Calculated properties

- rhombohedral Al7Pd2Y3 [R-3m]: r²SCAN PDOS(E_F) of yttrium 4d orbitals per eV per atom of Y 0.83, PDOS(E_F) of palladium 4d orbitals per eV per atom of Pd 0.15, PDOS(E_F) of aluminum 3p orbitals per eV per atom of Al 0.28
- orthorhombic CuPS [Pnma]: r²SCAN Pugh's ductility index (B/G) 2.02, longitudinal sound velocity v_L 6.03 km/s, transverse speed of sound 3.29 km/s, average elastic wave velocity v_m 3.67 km/s, Debye temperature (Θ_D) 422 K, minimum lattice thermal conductivity κ_min 1.0 W/(m·K)
- alpha-LiAlO2 [R-3m]: r2SCAN shifted to the HSE06 gap ordinary refractive index at 589 nm 1.69, real part of the refractive index for E ∥ c at 589 nm 1.67 [experiment: LiAlO2 (phase not stated): refractive index 1.624 (at 589 nm, in the basal plane); LiAlO2 (γ, P41212): refractive index 1.6014 (single crystal, at 633 nm, along c)]
- tetragonal ZnMnY2C [P4/mmm]: r²SCAN elastic constant C11 205 GPa, elastic constant C12 23.6 GPa, elastic constant C13 34.9 GPa, elastic constant C33 193 GPa, elastic constant C44 58.3 GPa, elastic constant C66 40.9 GPa
- hexagonal SnCo3Ge2 [P-62m]: r²SCAN bulk elastic modulus 160 GPa
- monoclinic Zr2CsCl7 [P21/m]: r2SCAN+rVV10 average Bader volume of Cs 37.2 Å3, average Bader volume of Zr 13.5 Å3, average Bader volume of Cl 30.0 Å3
- V2Pd5Pt [Pbam]: r²SCAN DOS(E_F) (with SOC) 0.72 per eV per atom
- Ge25As14Sb17Se44 glass: r2SCAN+rVV10 (remark: a learned potential made the glass) harmonic specific heat at 100 K 0.210 J/g·K, harmonic specific heat at 150 K 0.249 J/g·K, harmonic specific heat at 200 K 0.268 J/g·K, harmonic specific heat at 250 K 0.277 J/g·K, harmonic specific heat at 300 K 0.283 J/g·K, harmonic specific heat at 400 K 0.289 J/g·K
- CaIrIn3Ga [Pmma]: r²SCAN Im ε_inter at ħω = 0.5 eV 21, Im ε_inter at ħω = 0.75 eV 24, Im ε_inter at ħω = 1 eV 20, Im ε_inter at ħω = 1.25 eV 23, Im ε_inter at ħω = 1.5 eV 34, Im ε_inter at ħω = 2 eV 33
- monoclinic CaGe4O9 [C2], Ca antisite on the Ge site (CaGe), direct coordinates 0.22 0.29 0.32, Wyckoff symbol 4c: DD-RSH-CAM (+/2+) charge transition level above the VBM 2.56 eV, (+/2+) charge transition level below the CBM 4.59 eV, (−/+) charge transition level above the VBM 3.02 eV, (−/+) charge transition level below the CBM 4.13 eV, (2−/−) charge transition level above the VBM 3.30 eV, (2−/−) charge transition level below the CBM 3.84 eV
- monoclinic Pu2AcRb3S6 [C2/m]: r2SCAN+rVV10 shifted to the HSE06 gap refractive index in the long-wavelength limit 2.08, optical dielectric constant 4.33, n at 589 nm 2.17, static electronic birefringence 0.156, birefringence at a wavelength of 589 nm 0.214, energy at which direct absorption first reaches 1 per micrometre 2.72 eV
- spinel zinc gallium oxide, structure from r2SCAN relaxation: r2SCAN0 calculated bandgap 5.55 eV
- MoAl2 [P6222], (11-21) surface: r²SCAN work function 4.53 eV
- monoclinic Nb2P4O15 [P21], F at the O position (FO), position 2a, x/a = 0.16, y/b = 0.21, z/c = 0.32: r2SCAN with HSE06 band edges (remark: further charges may be stable) PL FWHM (300 K, hole capture, initial charge 0) 0.82 eV
- monoclinic CaSr3N2Cl2 [Cm]: optB86b-vdW net magnetization 0.00 Bohr magnetons per atom
- orthorhombic ZrC2N4 [Pbca]: r2SCAN+rVV10 volume 9.4 Å3/atom
- Mg2CoH5 [P4/nmm]: r2SCAN + SOC (remark: The undoped crystal's own electrons and holes change the coefficient by 10 μV/K or more up to 10¹⁹ per cm³ at 600 K and up to 10²⁰ at 900 K, and the second set's often at heavier doping and lower temperature too. Those values, of which some even have their sign reversed, hang on the gap, and on giving electrons and holes the same relaxation time. r2SCAN usually makes a gap too narrow. HSE06 gives these bands a gap of 1.32 eV) intrinsic σ/τ at 300 K 0.0017 ×10¹⁸ per Ω m s, intrinsic σ/τ at 600 K 0.19 ×10¹⁸ per Ω m s, intrinsic σ/τ at 900 K 1.2 ×10¹⁸ per Ω m s
- tetragonal MoWSrBaO8 [I-4]: HSE06 (remark: without LO-TO splitting) highest Γ-point phonon frequency 962 1/cm
- hexagonal lanthanum fluoroselenide (LaSeF) [P-6m2], calculated at 300 K: r²SCAN cubic force at classical thermal amplitudes (% of harmonic) 15, four-phonon share of heat-carrying phonon scattering in per cent 11, percentage of κ_lat carried by phonon coherences 1
- tetragonal AlSc2N3 [I4/mmm], at 3 GPa: PET-MAD-S 1.6+D3(BJ) (machine-learned potential) minimum optical phonon frequency ω_min at the Γ point (imaginary modes negative) 153.7 1/cm
- triclinic NiCuF5 [P-1]: r²SCAN calculated bandgap 0.00 eV
- tetragonal YGe2NbO8 [I-4]: PET-MAD-S 1.6+D3(BJ) (machine-learned potential) (remark: without LO-TO splitting) highest Γ-point phonon frequency 790 1/cm
- cubic cobalt digermanide (CoGe2) [Fm-3m]: r²SCAN unscreened plasma frequency 5.73 eV, rms Fermi velocity ⟨v_F²⟩^(1/2) 6.69 ×10⁵ m/s, ρ_0 × λ 10.1 ×10⁻¹⁶ Ω m²
- tetragonal CuCdCa [P4/nmm]: MACE-MPA-0 (machine-learned potential) minimum optical phonon frequency ω_min at the Γ point (imaginary modes negative) 75.84 1/cm